When CaRhIn5 in P4/mmm is calculated with r2SCAN, the ⟨q_Bader⟩(Ca) is 1.28 e, the ⟨q_Bader⟩(Rh) is -1.00 e and the ⟨q_Bader⟩(In) is -0.06 e. We ran TASK on the ClLaSe (100) surface in Pnma, #62 (15.0 Å thick film) and found that its CBM depth below vacuum is 3.74 eV. We ran r2SCAN on Al2Rh3Ti in P4/mmm, #123 and found that its Fermi-level DOS projected onto Ti 3d orbitals (per eV per Ti atom) is 1.17, its Fermi-level DOS projected onto Rh 4d orbitals (per eV per Rh atom) is 0.65 and its Fermi-level DOS projected onto Al 3p orbitals (per eV per Al atom) is 0.23. When Nb2O5–TiO2–SiO2 glass (30.7 mol% Nb2O5, 61.4 mol% TiO2, 7.8 mol% SiO2) is calculated with r2SCAN+rVV10 (remark: a learned potential made the glass), the material density is 4.09 g/cm³. We ran derived from HSE06, and from the study of self-trapping (r2SCAN, with the carrier's self-interaction removed), with any spin-orbit correction on K2Ba(O2)2 in C2/m and found that its calculated conduction band minimum relative to the small hole polaron level, with any spin-orbit correction to Eg is 1.76 eV. We ran MACE-MPA-0 (machine-learned potential) on AgAlZr in P-6m2, #187 (uniaxially strained by -0.75% along [0001]) and found that its ΔE vs. the undeformed cell is 0.310 meV per atom and its stress along the uniaxial loading direction (positive for tension) is -0.699 GPa. We ran r2SCAN on Ca5As4P4 in C2/m (at 600 K) and found that its a-axis κph within one 100 nm crystallite is 1.3 W/m·K, its lattice thermal conductivity along the b axis within a single 100 nm grain is 1.2 W/m·K and its lattice thermal conductivity along the c axis within a single 100 nm grain is 1.5 W/m·K. When F3NaO8Pr2S2 in C2/c, #15 is calculated with r2SCAN, the electron Fröhlich coupling constant is 8.81, the dimensionless Fröhlich hole–phonon coupling constant is 14.6 and the mean polar LO phonon energy is 51 meV. When the MgO3V (010) surface in Cmcm, #63 (O-terminated, with MgV beneath) is calculated with r2SCAN+U, the local moment on the vanadium atoms nearest the surface is 0.69 μB. We ran r2SCAN on Au3LaSi in I4mm, #107 and found that its R at λ = 450 nm is 45 %, its R at λ = 550 nm is 58 %, its R at λ = 633 nm is 65 % and its R at λ = 650 nm is 69 %. We ran PBE0 on Al2GaInN4 in C2/m, #12 (pressurized to 12 GPa) and found that its calculated smallest valence-to-conduction band gap at the same k-point is 4.681 eV. We ran r2SCAN shifted to the HSE06 gap on BaCaCuF7 in P21/c, #14 and found that its index of refraction at 589 nm along a principal axis tilted 19° from a is 1.61, its RI at 589 nm (along b) is 1.63 and its refractive index (589 nm, 21° from c) is 1.65.